DFT results

Compound & Space group & Functional & Result \\
\hline
BaRhCoP$_2$ & I-4m2, #119 & SevenNet-0 (machine-learned potential) & lowest Γ-point phonon frequency excluding acoustic modes (imaginary reported as negative) 57.06 cm^-1 \\
KCO$_2$N$_5$ & P2$_1$/c, #14 & DFT-r2SCAN & ratio of bulk modulus to shear modulus 2.85; speed of longitudinal sound waves 3.29 km s⁻¹; shear wave velocity 1.61 km s⁻¹; Debye sound velocity v$_D$ 1.81 km s⁻¹; Debye temperature θ$_D$ 223 K; κ$_{min}$ 0.62 W m-1 K-1 \\